Calculations on Zr4PSe5 (C2/m) with PBEsol yield a bulk modulus K of 68 GPa.